## As1 Cu1 Fe1 S6 Sb1 [#146]
PBEsol+SOC results
total magnetic moment per formula unit: 0.45 μB

## La1 Ni3 Zn2 [#191]
r2SCAN meta-GGA results
net moment per formula unit: 0.00 μB

## Sr2FeAlO5 [Ima2]
r2SCAN meta-GGA results
magnetic moment per formula unit: 0.00 μB

## K5 Mn2 O12 [#2]
r2SCAN meta-GGA results
net moment per formula unit: 0.00 μB